DFT results

Formula, Symmetry, Functional, Result
Ca(SH)2, P-3m1, r2SCAN+rVV10, cell volume (Z = 1) 94.90 Å³
Al3AsSb2, Imm2, PBE, unit cell volume (Z = 2) 334.3 Å³